Sr9In3N2 (P-3m1) by r2SCAN -> interstitial electron count per f.u. 0.43
HgZn3S4 (P3m1), (11-20) surface, 9.6 Å film by r2SCAN -> E_vac − E_VBM 6.1 eV